DFT results

Compound & Symmetry & System & Method & Computed gap at face [eV] \\
\hline
MgHg3Te4 & P-43m & (100) surface, ending in half a plane of Hg over 2 Te & r²SCAN+rVV10 & 0.37 \\
MgSnF6 & R-3 & (01-12) surface, ending in half a plane of F over 2 F and MgSn & r²SCAN & 5.32 \\
tristrontium tungstate (10$\bar{1}$) surface & P2$_{1}$/c & outermost layer O, subsurface O, O and Sr & r²SCAN & 2.58 \\
AgCd$_{2}$GaSe$_{4}$ (001) surface & I$\bar{4}$2m & outermost layer a half-occupied layer of Cd, subsurface 2 Se & r²SCAN+rVV10 & 0.88 \\
C$_{12}$H$_{6}$Br$_{2}$Cu$_{2}$FeN$_{8}$ (001) surface & C2/c & outermost layer H, subsurface H & r²SCAN+rVV10 & 1.13 \\
Na3POS3 & Cmc21 & (100) surface, ending in Na over S & r²SCAN & 3.23 \\
bismuth octaborate (100) surface & P$\bar{1}$ & outermost layer BiB$_{2}$O$_{7}$, subsurface BO & r²SCAN & 3.49 \\
SrHfGe$_{2}$O$_{7}$ (100) surface & C2 & outermost layer GeO, subsurface O & r²SCAN & 3.68 \\
EuMoO$_{4}$F (001) surface & P2$_{1}$/c & outermost layer O, subsurface F (out of OF), O (out of OF) and Mo & r²SCAN & 0.28 \\
BaAl$_{2}$Se$_{4}$ (001) surface & Cccm & outermost layer a half-occupied layer of Ba, subsurface Se & r²SCAN+rVV10 & 3.18 \\
Bi2P4O13 & C2/c & (110) surface, ending in 2 O over Bi2O4 & r²SCAN & 4.74 \\
nickel selenate (112) surface & Cmcm & outermost layer O, subsurface O & r²SCAN+U & 2.69 \\
CrBr3 & R-3 & (01-15) surface, ending in Br over Br & r²SCAN+U+rVV10 & 1.42 \\
BaCaMnTe3 & Cmcm & (001) surface, ending in half a plane of Ca over Te & r²SCAN+rVV10 & 1.35 \\
K$_{4}$Ti$_{3}$S$_{14}$ (11$\bar{1}$) surface & C2/c & outermost layer K, subsurface S & r²SCAN & 1.45 \\
Ba$_{2}$Sr$_{2}$Bi$_{2}$O (001) surface & I4/mmm & outermost layer Ba, subsurface Bi & r²SCAN+rVV10 & 0.53 \\